[DFT (r2SCAN)] Zr6CN in P-31c: unit cell volume = 299.5 Å³, number of atoms in the cell = 16
[DFT (r2SCAN)] yttrium indium germanide Y5InGe2 in Cmcm, No. 63: unit cell volume (Z = 4) = 850.9 Å³
[PET-OMAD-S (machine-learned potential)] Ge3Si7 in Cm, No. 8: unit cell volume = 414.6 Å³, number of formula units Z = 2
[DFT-PBE] intermetallic TiTa2W2Cr in C2/m, No. 12: unit cell volume (Z = 2) = 197.4 Å³, volume per atom = 16.45 Å³
[DFT (r2SCAN)] NaTl2Pb in I4/mmm: unit cell volume = 227.4 Å³, number of atoms in the cell = 8
[DFT (r2SCAN)] PbTiO4 in P21212: unit cell volume = 142.9 Å³, number of formula units Z = 2
[revPBE+D3] Nd4InSbS9 in P4_32_12, No. 96: unit cell volume = 2773 Å³, number of atoms in the cell = 120
[rVV10] C8H6Te2 in P21/c: unit cell volume (Z = 2) = 427.2 Å³
[DFT-PBEsol] aluminum gallium oxide Al3GaO6 in R3, No. 146: unit cell volume (hexagonal axes) = 265.1 Å³, number of atoms in the cell = 30
[CHGNet 0.3.0 (machine-learned potential)] L12 TiIr3 in Pm-3m: unit cell volume (4 atoms) = 58.36 Å³
[DFT (r2SCAN)] ytterbium scandium sulfide YbScS2 in R-3m, No. 166: unit cell volume (hexagonal axes, Z = 3) = 231.1 Å³
[DFT (r2SCAN)] magnesium gallium nitride Mg6Ga2N in Fm-3m, No. 225: unit cell volume = 630.9 Å³, number of formula units Z = 4
[r²SCAN+rVV10] Cs2USbS6 in R-3m, No. 166: unit cell volume (hexagonal axes) = 1736 Å³, number of formula units Z = 6
[DFT (r2SCAN)] NdNi2In in Pmma: unit cell volume (Z = 2) = 148.9 Å³, volume per atom = 18.61 Å³
[DFT (r2SCAN)] Be2SiON2 in Pmc2_1, No. 26: unit cell volume = 569.5 Å³, number of formula units Z = 12
[PET-OMat-S (machine-learned potential)] iron palladium sulfide FePd2S2 in Ibam, No. 72: unit cell volume = 290.7 Å³, number of atoms in the cell = 20
[DFT (r2SCAN)] barium zinc antimonide BaZn2Sb2 in P-3m1, No. 164: unit cell volume (5 atoms) = 145.4 Å³, volume per atom = 29.08 Å³
[r²SCAN+rVV10] C16H16I2O14Zn2 in C2, No. 5: unit cell volume = 1146 Å³, number of atoms in the cell = 100
[SevenNet-0 (machine-learned potential)] scandium indium fluoride Sc2InF7 in Cmmm, No. 65: unit cell volume (Z = 2) = 299.8 Å³
[rev-vdW-DF2] Sn5S6Te4 in P3m1, No. 156: unit cell volume = 393.7 Å³, number of formula units Z = 1
[hybrid DFT (HSE06)] ScCuIn in P63/mmc: unit cell volume (6 atoms) = 114.3 Å³
[r²SCAN+rVV10] cubic perovskite CsCaBr3 in Pm-3m: unit cell volume (5 atoms) = 181.0 Å³
[DFT-PBEsol] sodium gold oxide NaAuO2 in Cmcm, No. 63: unit cell volume (Z = 4) = 239.6 Å³
[PET-OMat-S (machine-learned potential)] LiBa2AlS4 in P21/m: unit cell volume = 406.1 Å³, number of atoms in the cell = 16, volume per atom = 25.38 Å³
[DFT-PBE] intermetallic ErCo9Cd2 in R-3m, No. 166: unit cell volume (hexagonal axes, Z = 3) = 494.3 Å³
[r²SCAN+U] francium lithium cobalt fluoride Fr2LiCoF6 in C2/m, No. 12: unit cell volume = 691.2 Å³, number of formula units Z = 4
[DFT-PBEsol] Ge7Sn in P3m1, No. 156: unit cell volume = 194.6 Å³, number of formula units Z = 1
[DFT-PBE] C15 CaNi2 in Fd-3m: unit cell volume = 373.5 Å³, number of atoms in the cell = 24, volume per atom = 15.56 Å³
[PET-OMat-S (machine-learned potential)] intermetallic AuBi in P4/mmm, No. 123: unit cell volume (2 atoms) = 48.19 Å³
[PET-OMat-S (machine-learned potential)] intermetallic La2Rh4Zn5In in Cmmm, No. 65: unit cell volume (Z = 2) = 445.6 Å³
[DFT (r2SCAN)] ZnAl2Se2S2 in Pm: unit cell volume (7 atoms) = 161.3 Å³
[DFT (LDA)] lanthanum iridium germanide LaIrGe3 in I4mm, No. 107: unit cell volume (Z = 2) = 193.6 Å³, volume per atom = 19.36 Å³